DFT results

When orthorhombic Ca2PN3 (Cmce) is calculated with r2SCAN, the percent change of axes for 1 percent of volume (a) is 0.31, the percent change of axes for 1 percent of volume (b) is 0.41 and the percent change of axes for 1 percent of volume (c) is 0.28.
We ran r2SCAN shifted to the HSE06 gap on K2NiVS4 (Fddd) and found that its calculated onset above band gap is 0.09 eV, its onset of direct absorption at 10 per μm is 2.09 eV, its direct absorption at 589 nm is 13 per μm and its efficiency of an ideal solar cell 0.5 μm thick by direct absorption is 18.6 %.
When HfMo5 (P4/mmm) is calculated with PBEsol (remark: without LO-TO splitting), the top optical phonon is 271 cm⁻¹.
We ran r2SCAN+rVV10 on cubic Li(110) deposited on monoclinic HfTe3(001) and found that its work of separation is 1.33 J/m², its shortest distance across is 2.74 Å and its contact potential is -1.84 eV.
When FeCo4Al3 (P4/mmm) is calculated with r2SCAN, the shear modulus is 127 GPa, the Young's modulus is 313 GPa, the Poisson ratio is 0.23, the density is 6.79 g/cm³, the hydrostatic bulk modulus is 192 GPa and the universal anisotropy index is 0.38.
We ran r2SCAN on trigonal intermetallic Sr2In7 (P-3m1) and found that its elastic constant (C11) is 58.9 GPa, its elastic constant (C12) is 34.7 GPa, its elastic constant (C13) is 28.4 GPa, its elastic constant (C33) is 71.0 GPa, its elastic constant (C44) is 14.9 GPa and its elastic constant (C14) is -4.9 GPa.
When orthorhombic potassium thallium chloride K2TlCl3 (Immm) is calculated with r2SCAN (remark: doubtful), the mean electron mass is 1.09 electron masses.
We ran r2SCAN+SOC on free carriers (electrons) in orthorhombic calcium aluminum antimonide Ca5Al2Sb6 (Pbam) (remark: The undoped crystal's own electrons and holes change the coefficient by 10 μV/K or more up to 10¹⁹ per cm³ at 600 K and up to 10²⁰ at 900 K, and the second set's often at heavier doping and lower temperature too. Those values, of which some even have their sign reversed, hang on the gap, and on giving electrons and holes the same relaxation time. r2SCAN usually makes a gap too narrow. HSE06 gives these bands a gap of 0.55 eV) and found that its highest power factor over relaxation time (300 K) is 8.0 ×10¹⁰ W/(m K² s), its highest power factor over relaxation time (600 K) is 14 ×10¹⁰ W/(m K² s) and its highest power factor over relaxation time (900 K) is 16 ×10¹⁰ W/(m K² s).
We ran a thermal average over PBEsol's bands (fitted to HSE06's) on calcite-type ScBO3 (R-3c) and found that its electrons' conductivity mass on HSE06's bands is 1.466 mₑ.
We ran r2SCAN+rVV10 shifted to the HSE06 gap on Li2BeBr4 (I-42m) and found that its refractive index at long wavelengths is 1.72, its electronic permittivity is 2.96, its refractive index at 589 nm is 1.75, its birefringence at long wavelengths is 0.015, its birefringence at 589 nm is 0.015 and its Abbe number is 41.
When the Cs 3d core level of CsAg5Te3 (P42/mnm) (reference: caesium, in space group 229) is calculated with r2SCAN, the binding energy from the valence band top is 724.97 eV, the binding energy shift is -1.63 eV, the initial state part of the shift is -2.23 eV and the screening part of the shift is 0.60 eV.
When trigonal calcium tantalum oxide Ca5Ta4O15 (P-3m1) is calculated with r2SCAN shifted to the HSE06 gap, the refractive index at long wavelengths is 2.03, the electronic permittivity is 4.13, the refractive index at 589 nm is 2.08, the birefringence at long wavelengths is 0.063, the birefringence at 589 nm is 0.069 and the Abbe number is 33.
When tetragonal intermetallic PtHg2 (P4/mmm) is calculated with rVV10, the longitudinal speed of sound is 2.85 km/s, the transverse speed of sound is 1.28 km/s and the Debye temperature is 145 K. In experiments on PtHg2 (P4/mmm), the Debye temperature is 167 K (tetragonal, 199Hg Mössbauer recoil-free fraction).
We ran r2SCAN+rVV10 on monoclinic BiMnSe2I (C2/m) and found that its mean phonon frequency (Bi) is 74 cm-1, its mean phonon frequency (Mn) is 125 cm-1, its mean phonon frequency (Se) is 135 cm-1 and its mean phonon frequency (I) is 80 cm-1.
When Nb5Ru (P4/mmm) is calculated with r2SCAN, the energy of formation is -0.2 eV per atom.
We ran r2SCAN on orthorhombic rubidium platinum uranium sulfide RbPtUS3 (Cmcm) and found that its states at Fermi level with spin-orbit coupling is 0.42 per eV per atom.